C1 Se1 Y2 [R-3m, rhombohedral] by vdW-DF3-opt1 -> cell volume V (hexagonal axes) 235.6 Å³, number of formula units Z 3
Fe2Ni5 [R-3m] by DFT (PBEsol) -> cell volume V (hexagonal axes, Z = 3) 222.6 Å³
Co1 Fe1 In1 Ta1 [F-43m, cubic] by r2SCAN meta-GGA -> cell volume V 233.9 Å³, number of atoms in the cell 16
YMn2Si2 [I4/mmm] by PET-OMat-S (machine-learned potential) -> cell volume V (Z = 2) 156.4 Å³